Calculated properties

* Sr5Au4Ge (P4/mmm): r2SCAN interband ε2 (0.5 eV) 70, interband ε2 (0.75 eV) 21, interband ε2 (1 eV) 15, interband ε2 (1.25 eV) 13, interband ε2 (1.5 eV) 9.2, interband ε2 (2 eV) 4.9
* Sc2O2(SeO3) (P21/c), temperature: 300 K: r2SCAN median free path (heat carriers) 43 nm, median speed (heat carriers) 3.1 km/s, median lifetime (heat carriers) 12 ps
* Rb3KCu2F9 (P-3m1): r2SCAN mean Bader basin volume (Rb) 24.1 Å³, mean Bader basin volume (K) 16.6 Å³, mean Bader basin volume (Cu) 7.9 Å³, mean Bader basin volume (F) 14.2 Å³
* Ba2CaZn (P4/mmm): r2SCAN permittivity at 633 nm (ε1) -7.9, permittivity at 633 nm (ε2) 7.7